Calculated properties

compound; symmetry; case; method; remark; result
AgS₃Ta; #63; N_S, 8f position, fractional coordinates 0, 0.33, 0.57, synthesis conditions most favouring the defect; r²SCAN with HSE06 band edges; -; "charge-state +1 formation energy (E_F at the VB maximum) 2.10 eV; charge-state 0 formation energy (E_F at the VB maximum) 2.47 eV; charge-state -1 formation energy (E_F at the VB maximum) 3.23 eV"
AgAsO₄Sr; #63; Mo_As, in equilibrium with the host's decomposition products; r²SCAN with HSE06 band edges; further charges may be stable; "charge-state +1 formation energy (E_F at the VB maximum) -0.69 eV; charge-state 0 formation energy (E_F at the VB maximum) 1.92 eV; charge-state -1 formation energy (E_F at the VB maximum) 5.43 eV"
cubic OSZr; -; Va_S, growth conditions giving the lowest defect formation energy; r²SCAN with HSE06 band edges; further charges may be stable; "charge-state +2 formation energy (E_F at the VB maximum) -2.57 eV; charge-state +1 formation energy (E_F at the VB maximum) -0.42 eV; charge-state 0 formation energy (E_F at the VB maximum) 2.14 eV"
BBaF₂GaO₃; #176; O_F, growth conditions giving the lowest defect formation energy; r²SCAN with HSE06 band edges; -; "charge-state +2 formation energy (E_F at the VB maximum) -0.25 eV; charge-state +1 formation energy (E_F at the VB maximum) 0.14 eV; charge-state 0 formation energy (E_F at the VB maximum) 1.77 eV; charge-state -1 formation energy (E_F at the VB maximum) 4.46 eV"
dolomite C₂CaMgO₆; #148; Va_O, growth conditions giving the lowest defect formation energy; r²SCAN with HSE06 band edges; -; "charge-state +2 formation energy (E_F at the VB maximum) -2.51 eV; charge-state +1 formation energy (E_F at the VB maximum) -0.24 eV; charge-state 0 formation energy (E_F at the VB maximum) 2.48 eV; charge-state -1 formation energy (E_F at the VB maximum) 8.34 eV; charge-state -2 formation energy (E_F at the VB maximum) 15.46 eV"
BaMgO₈Si₂Sr₂; #164; Li_Mg, growth conditions giving the lowest defect formation energy; r²SCAN with HSE06 band edges; further charges may be stable; charge-state -1 formation energy (E_F at the VB maximum) 2.52 eV
chalcopyrite As₂MgSi; -; Siᵢ, growth conditions giving the lowest defect formation energy; r²SCAN with HSE06 band edges; further charges may be stable; "charge-state +2 formation energy (E_F at the VB maximum) 1.90 eV; charge-state +1 formation energy (E_F at the VB maximum) 2.55 eV; charge-state 0 formation energy (E_F at the VB maximum) 3.02 eV"
ordered In₀.₅Al₀.₅As; #160; Mg_In, growth conditions giving the lowest defect formation energy; r²SCAN+rVV10 with HSE06 band edges; -; "charge-state 0 formation energy (E_F at the VB maximum) 0.90 eV; charge-state -1 formation energy (E_F at the VB maximum) 0.94 eV"
Zn2Ti3O8; P4332; interstitial Ti, in the growth that favours it most; r²SCAN with HSE06 band edges; further charges may be stable; "charge-state +4 formation energy (E_F at the VB maximum) -12.49 eV; charge-state +3 formation energy (E_F at the VB maximum) -9.45 eV; charge-state +2 formation energy (E_F at the VB maximum) -6.11 eV; charge-state +1 formation energy (E_F at the VB maximum) -1.91 eV"
Na4Pt3TiO8; C2/m; F on O's site, site 8j at 0.04 0.26 0.32, in the growth that favours it most; r²SCAN with HSE06 band edges; -; "charge-state +1 formation energy (E_F at the VB maximum) 0.43 eV; charge-state 0 formation energy (E_F at the VB maximum) 1.60 eV; charge-state -1 formation energy (E_F at the VB maximum) 2.85 eV"
C3H3InO6; P63; F on O's site, site 6c at 0.02 0.58 0.76, in equilibrium with the phases into which the crystal would decompose; r²SCAN+rVV10 with HSE06 band edges; -; "charge-state +1 formation energy (E_F at the VB maximum) -1.08 eV; charge-state 0 formation energy (E_F at the VB maximum) 2.74 eV; charge-state -1 formation energy (E_F at the VB maximum) 6.65 eV"
CdPSb; #5; Hᵢ, growth conditions giving the lowest defect formation energy; r²SCAN+rVV10 with HSE06 band edges; -; "charge-state +1 formation energy (E_F at the VB maximum) 0.60 eV; charge-state 0 formation energy (E_F at the VB maximum) 1.31 eV; charge-state -1 formation energy (E_F at the VB maximum) 2.44 eV"
ordered SiSe₀.₅S₁.₅; #8; Al_Si, growth conditions giving the lowest defect formation energy; r²SCAN+rVV10 with HSE06 band edges; further charges may be stable; "charge-state 0 formation energy (E_F at the VB maximum) 0.86 eV; charge-state -1 formation energy (E_F at the VB maximum) 2.10 eV"
AgInTe₄Zn₂; #121; Ag_Zn, growth conditions giving the lowest defect formation energy; r²SCAN+rVV10 with HSE06 band edges; -; "charge-state 0 formation energy (E_F at the VB maximum) 0.71 eV; charge-state -1 formation energy (E_F at the VB maximum) 0.76 eV"
α-BaZn2As2; Pnma; K on Ba's site, in the growth that favours it most; r²SCAN with HSE06 band edges; -; "charge-state 0 formation energy (E_F at the VB maximum) -0.08 eV; charge-state -1 formation energy (E_F at the VB maximum) -0.07 eV"
sillenite Bi₁₂O₂₀Si; -; Al_Si, growth conditions giving the lowest defect formation energy; r²SCAN with HSE06 band edges; -; "charge-state +1 formation energy (E_F at the VB maximum) 1.35 eV; charge-state 0 formation energy (E_F at the VB maximum) 1.38 eV; charge-state -1 formation energy (E_F at the VB maximum) 1.82 eV"